Computed values

| crystal | space group | system | method | remark | result |
|---|---|---|---|---|---|
| La$_5$YAu$_4$Li$_2$ | I4mm | - | MACE-MPA-0 (machine-learned potential) | - | lowest Γ-point phonon frequency excluding acoustic modes (imaginary reported as negative) 19.22 cm⁻¹ |
| 2H-MoTe$_2$ | - | uniaxial strain ε = +1% along [11$\bar{2}$0] | rev-vdW-DF2 | - | lowest Γ-point phonon frequency excluding acoustic modes (imaginary reported as negative) 24.61 cm⁻¹ |
| Pb$_2$Zn$_3$S$_2$Se$_3$ | R3m | lattice fixed to that of Hg$_2$Zn$_3$S$_2$Se$_3$ | DFT (PBEsol) | - | lowest Γ-point phonon frequency excluding acoustic modes (imaginary reported as negative) -49.80 cm⁻¹ |
| chalcopyrite CuBSe$_2$ | - | uniaxial strain ε = +1.5% along [110] | DFT (r2SCAN) | - | lowest Γ-point phonon frequency excluding acoustic modes (imaginary reported as negative) 75.50 cm⁻¹; average high-frequency dielectric constant 8.815; long-wavelength refractive index n$_∞$ averaged over polarisation directions 2.969 |
| Zr$_4$CN$_3$ | R$\bar{3}$m | sheared by +3% between the [0001] and [1$\bar{1}$00] axes | PET-MAD-S 1.6 (machine-learned potential) | - | lowest Γ-point phonon frequency excluding acoustic modes (imaginary reported as negative) 109.6 cm⁻¹ |
| In$_5$AlAs$_6$ | Pmm2 | - | DFT (PBEsol) | - | lowest Γ-point phonon frequency excluding acoustic modes (imaginary reported as negative) 39.44 cm⁻¹; mean κ$_{lat}$ (T = 300 K) 12.73 W/m·K; average lattice thermal conductivity of the isotopically pure crystal at 300 K 12.75 W/m·K |
| Fe2Pt | Cmmm | on the lattice of Fe2Co | DFT (r2SCAN) | doubtful | lowest Γ-point phonon frequency excluding acoustic modes (imaginary reported as negative) 72.34 cm⁻¹ |
| MgCd2ZnS4 | Pm | - | DFT (r2SCAN) | - | lowest Γ-point phonon frequency excluding acoustic modes (imaginary reported as negative) 43.31 cm⁻¹; average high-frequency dielectric constant 4.931; long-wavelength refractive index n$_∞$ averaged over polarisation directions 2.220 |
| ZrPt$_2$Sn | P4$_2$/mmc | - | DFT (PBEsol) | - | lowest Γ-point phonon frequency excluding acoustic modes (imaginary reported as negative) -66.09 cm⁻¹ |
| Ba3GeO | Imma | - | DFT (r2SCAN) | - | lowest Γ-point phonon frequency excluding acoustic modes (imaginary reported as negative) 13.32 cm⁻¹ |
| Sr$_2$LaNbO$_6$ | C2/m | lattice fixed to that of Ba$_2$LaNbO$_6$ | DFT (r2SCAN) | - | lowest Γ-point phonon frequency excluding acoustic modes (imaginary reported as negative) 19.51 cm⁻¹; average high-frequency dielectric constant 4.268; long-wavelength refractive index n$_∞$ averaged over polarisation directions 2.066 |
| HgBiOSe | C2 | - | DFT (r2SCAN) | - | lowest Γ-point phonon frequency excluding acoustic modes (imaginary reported as negative) 15.43 cm⁻¹; average high-frequency dielectric constant 9.865; long-wavelength refractive index n$_∞$ averaged over polarisation directions 3.141 |
| Ba$_2$LaNbO$_6$ | R$\bar{3}$ | -0.8% biaxial strain parallel to (0001) | DFT (r2SCAN) | - | lowest Γ-point phonon frequency excluding acoustic modes (imaginary reported as negative) -31.01 cm⁻¹; average high-frequency dielectric constant 4.488; long-wavelength refractive index n$_∞$ averaged over polarisation directions 2.119; signed birefringence (n$_ε$ − n$_ω$) -0.024 |
| SnCdZnO$_3$ | P$\bar{3}$m1 | - | HISS | - | lowest Γ-point phonon frequency excluding acoustic modes (imaginary reported as negative) -144.5 cm⁻¹ |
| BaCu$_2$HfTe$_4$ | I222 | - | PET-OMAD-S (machine-learned potential) | - | lowest Γ-point phonon frequency excluding acoustic modes (imaginary reported as negative) -54.45 cm⁻¹ |
| LaCu$_2$GeSi | I4mm | - | HISS | - | lowest Γ-point phonon frequency excluding acoustic modes (imaginary reported as negative) 87.29 cm⁻¹ |
| Ca2PdAu | Fm-3m | +0.5% biaxial strain in the (110) plane | DFT (r2SCAN) | - | lowest Γ-point phonon frequency excluding acoustic modes (imaginary reported as negative) 51.35 cm⁻¹ |
| CdPbTeO$_6$ | P312 | - | SevenNet-l3i5 (machine-learned potential) | - | lowest Γ-point phonon frequency excluding acoustic modes (imaginary reported as negative) 68.16 cm⁻¹ |
| KCaBiI6 | P312 | -0.8% biaxial strain in the (0001) plane | DFT (PBEsol) | - | lowest Γ-point phonon frequency excluding acoustic modes (imaginary reported as negative) 13.30 cm⁻¹; average high-frequency dielectric constant 4.249; long-wavelength refractive index n$_∞$ averaged over polarisation directions 2.061; signed birefringence (n$_ε$ − n$_ω$) -0.138 |
| Re3Ga | Fm-3m | on the lattice of Mn3Ga | hybrid DFT (HSE06) | - | lowest Γ-point phonon frequency excluding acoustic modes (imaginary reported as negative) -101.3 cm⁻¹ |
| K$_3$SeO$_4$H | P$\bar{4}$3m | - | SG4 | - | lowest Γ-point phonon frequency excluding acoustic modes (imaginary reported as negative) 74.99 cm⁻¹; average high-frequency dielectric constant 2.551; long-wavelength refractive index n$_∞$ averaged over polarisation directions 1.597; signed birefringence (n$_ε$ − n$_ω$) 0.000 |
| ordered Mg$_{0.2}$Cd$_{0.6}$Hg$_{0.2}$Te | R3m | - | DFT (r2SCAN) | - | lowest Γ-point phonon frequency excluding acoustic modes (imaginary reported as negative) 18.48 cm⁻¹; mean κ$_{lat}$ (T = 300 K) 1.853 W/m·K; κ$_{ph}$(300 K) perpendicular to the c axis 2.235 W/m·K; average lattice thermal conductivity of the isotopically pure crystal at 300 K 1.880 W/m·K |
| ordered In$_{0.25}$Al$_{0.25}$Ga$_{0.5}$Te$_{0.25}$Se$_{0.75}$ | Cm | +0.8% biaxial strain parallel to (100) | HSE06+D3(BJ) | - | lowest Γ-point phonon frequency excluding acoustic modes (imaginary reported as negative) 48.40 cm⁻¹ |
| Mo$_6$Sn$_2$O | P$\bar{3}$m1 | - | DFT (PBEsol) | - | lowest Γ-point phonon frequency excluding acoustic modes (imaginary reported as negative) 82.95 cm⁻¹ |